Calculated properties

| Compound | Symmetry | System | Theory | Remark | Result |
|---|---|---|---|---|---|
| Ba₂GeRh₂Si | P4mm, no. 99 | - | r²SCAN+rVV10 | - | rms Fermi velocity 3.95 ×10⁵ m/s; highest plasma frequency 2.82 eV |
| Pb3MoO6 | C2/m | -3% biaxial strain in the (001) plane, other dimensions held | HSE06 | - | theoretical smallest direct gap 1.868 eV; median energy of the optical transitions 5.877 eV; energy relative to the unstrained cell 19.96 meV/atom; mean in-plane stress, positive in tension -6.847 GPa |
| VCrFeSi | F-43m | - | r²SCAN | doubtful | density of states within about 0.4 eV of the Fermi level 0.537 states/eV per atom; spin polarisation near the Fermi level -92.99 %; largest spin moment on one atom 1.176 μB |
| Ge₅Sr₉ | P6₃/m, no. 176 | - | HSE06 | - | theoretical band gap 0.3 eV |
| tetragonal CaHCl(001) on cubic SrTiO₃(100) | - | - | r²SCAN+rVV10 | - | work of separation 0.630 J/m²; shortest distance across 2.66 Å; interface dipole -0.713 eV |
| Ba3Si2As4 | C2/c | - | r²SCAN+rVV10 shifted to the HSE06 gap | - | refractive index at 589 nm (at 11° from a) 3.44; refractive index at 589 nm (along b) 3.52; refractive index at 589 nm (at 44° from c) 3.58 |
| monoclinic Ni₃Ta | - | - | MS2 | - | spin moment of Ni 0.00 μB |
| B₄NdRu₄ | I4₁/acd, no. 142 | - | r²SCAN | - | mean interband ε2 from 800 to 2500 nm 30 |
| Al₂CS | P4̄m2, no. 115 | - | r²SCAN | - | largest longitudinal e 0.01 C/m²; largest longitudinal d 0.0 pC/N; largest shear d 1.2 pC/N; size of hydrostatic d 0.0 pC/N; largest longitudinal g 0.4 mV m/N; largest thickness coupling k2 0.0 % |
| Ni3Be2Si2 | R-3m | - | phonons alone in r²SCAN, at 300 K | - | mean free path of electrons at 300 K in r2SCAN 17.4 nm |
| Ba₆O₁₈PtRu₃Y₂ | P3m1, no. 156 | - | r²SCAN | - | density 6.74 g/cm³ |
| AgVO3·H2O | Pnma | Mo on V's site | r²SCAN+rVV10 with HSE06 band edges | - | zero phonon line (hole capture at charge 0) 2.28 eV; relaxation energy (hole capture at charge 0) 0.48 eV; mean phonon energy (hole capture at charge 0) 117 meV; emission peak if radiative (hole capture at charge 0) 1.80 eV; emission width at 300 K (hole capture at charge 0) 0.57 eV |
| Te₂V₃ | I4/mmm, no. 139 | - | r²SCAN+rVV10 | - | theoretical band gap with spin-orbit coupling 0.00 eV |
| CaIn₂S₄ | Cmcm, no. 63 | - | r²SCAN | - | electron mass (along c) 0.19 m_e; electron mass (along a) 0.36 m_e; electron mass (along b) 1.6 m_e |
| AuBi₂Pd | P3̄m1, no. 164 | - | r²SCAN | - | field gradient Vzz (Pd) -4.47 ×10²¹ V/m²; field gradient's asymmetry (Pd) 0.00; quadrupole coupling size (Pd) 71.4 MHz; highest NQR line (Pd) 21.4 MHz; field gradient's asymmetry (Bi) 0.00 |
| Cd₂SeTe₄Zn₃ | R3m, no. 160 | - | Stillinger-Weber (force field) | - | lowest optical phonon at the zone centre (negative if imaginary) 31.77 cm⁻¹ |
| CCl₂La₂ | P3̄m1, no. 164 | in the unit cell of Gd₂CCl₂ | rVV10 | - | lowest optical phonon at the zone centre (negative if imaginary) -229.9 cm⁻¹ |
| Ba3SrNb2O9 | P63/m | - | r²SCAN | - | mean phonon frequency (Ba) 91 cm-1; mean phonon frequency (Sr) 161 cm-1; mean phonon frequency (Nb) 254 cm-1; mean phonon frequency (O) 375 cm-1 |
| CuRu₂W | Ama2, no. 40 | - | MACE-MPA-0 (machine-learned potential) | - | shear modulus (Hill average) 88.72 GPa; Young's modulus (Hill average) 241.3 GPa; Poisson's ratio (Hill average) 0.360; longitudinal speed of sound in a polycrystal 5.503 km/s; transverse speed of sound in a polycrystal 2.573 km/s; elastic Debye temperature 358.5 K |
| TiP2O6F2 | P-3m1 | - | r²SCAN+D4 | - | formation energy -2.8 eV per atom |
| GaNa₃Ni₂O₆ | C2/m, no. 12 | - | r²SCAN+U | - | electron mass (along b) 1.7 m_e; electron mass (at 13° from the normal to the ab plane) 4.1 m_e; electron mass (at 13° from a) 12 m_e |
| CuInS₃Zr | Cmcm, no. 63 | - | HSE06+SOC | - | undoped Seebeck coefficient with scattering by density of states (600 K) 637 μV/K; undoped Seebeck coefficient with scattering by density of states (900 K) 437 μV/K |
| MgO₃Se | Pnma, no. 62 | Li on the Mg site (Li_Mg) | DD-RSH-CAM | further charges may be stable | transition level above valence band (0/-1) 1.30 eV; transition level below conduction band (0/-1) 5.80 eV |
| BiTeO4 | Cc | - | r²SCAN | - | mean Bader charge (Bi) 2.06 e; mean Bader charge (Te) 2.92 e; mean Bader charge (O) -1.24 e |